Formula & Symmetry & System & Theory & Remark & Result & observed \\
\hline
V2Ta2GaSe8 & Imm2 & - & r²SCAN & - & modulus of elasticity in shear 38.8 GPa; Young's modulus of elasticity 95.8 GPa; transverse contraction ratio 0.23; calculated density 6.80 g/cc; hydrostatic bulk modulus 60.0 GPa; universal elastic anisotropy (A_U) 0.18 & - \\
SrPtAl & Pbcm & - & r²SCAN & - & elastic stiffness constant C44 58.1 GPa; elastic stiffness constant C55 28.5 GPa; elastic stiffness constant C66 20.2 GPa & - \\
Sr3TeS2 & Immm & substitutional fluorine impurity at the sulfur site & HSE06 & - & (+1/0) defect level above the top of the valence band 2.61 eV; (+1/0) defect level below the bottom of the conduction band 0.04 eV & - \\
SnZn2GeAs4 & I-4 & substitutional phosphorus impurity at the germanium site & a hydrogen-like model (on r2SCAN's band mass) & a hydrogen-like estimate & HSE06 donor charge transition level below the conduction band minimum 0.00 eV; HSE06 depth of the defect's deepest level from the nearer band edge 0.00 eV & - \\
ZnS & P63mc & +1% biaxial strain in the (0001) plane & PBEsol & - & lowest optical phonon frequency at Γ (imaginary shown as negative) 17.73 cm-1; average high-frequency dielectric constant 6.096; directionally averaged long-wavelength refractive index 2.469; birefringence n_∥ − n_⊥ relative to the optic axis -0.015 & unstrained ZnS (ZnS type): electronic permittivity 5.07; unstrained ZnS (sphalerite, F-43m): refractive index 2.37 (at 589 nm); unstrained ZnS (wurtzite, P63mc): size of the birefringence 0.004 (single crystal, at 1400 nm) \\
Ba2Li2SbAs & P-6m2 & antimony vacancy, in the growth that favours it most & r2SCAN+rVV10 with HSE06 band edges & further charges may be stable & defect formation energy at mid-gap 0.04 eV & - \\
AlNi14Mo & P4/mmm & - & r2SCAN with spin–orbit coupling & - & spin contribution to the magnetization 0.41 T & - \\
(110)-oriented cubic strontium hafnate surface & - & outermost layer half a layer of O, subsurface SrHfO & r²SCAN & - & occupied surface-state level above the bulk VBM 0.11 eV; scalar surface stress ½ Tr f (positive if tensile) 1.2 N/m & - \\
Sn3Pb2AuPt4Zr3Sc2Li & I-4m2 & - & r2SCAN+rVV10 & - & formation energy from the elements -0.97 eV per atom & - \\
orthorhombic dicalcium stannide & - & substitutional lanthanum impurity at the calcium site, site 4c at 0.02 0.25 0.18 & r2SCAN with HSE06 band edges & further charges may be stable & no. of unpaired electrons for defect charge +1 0.00; no. of unpaired electrons for defect charge 0 1 & - \\
(100)-oriented InPd3 surface & Pmmn & 6.9 Å film & r2SCAN+SOC & - & electronic density of states near the Fermi level (within about 0.2 eV) 0.436 states/eV per atom & - \\
KLa2AgS4 & Cmcm & - & r2SCAN+rVV10 & - & mean Bader effective charge Q_B of K 0.84 e; mean Bader effective charge Q_B of Ag 0.26 e; mean Bader effective charge Q_B of La 1.90 e; mean Bader effective charge Q_B of S -1.23 e & - \\
KCsH4 & P1 & - & r²SCAN & - & r2SCAN E_g w/o SOC 3.15 eV & - \\
MgAs2O6 & P6_3/mcm & at 300 K & r²SCAN & - & lattice contribution to the thermal conductivity along a within one grain of size 100 nm 12 W/m-K; intragranular κ_lat along the b axis (grain size 100 nm) 12 W/m-K; phonon thermal conductivity in the c direction inside one 100 nm grain 6.8 W/m-K & - \\
Mg2In2S5 & P-3m1 & - & ensemble Monte Carlo (on r2SCAN's valleys corrected by HSE06) & - & average electron velocity over the first 50 nm at 100 kV/cm 1.41 10⁷ cm/s; electron v_d (100 kV/cm) 1.52 10⁷ cm/s & - \\
Bi2CaO4 & C2/m & - & HSE06 & - & calculated E_g 2.91 eV & - \\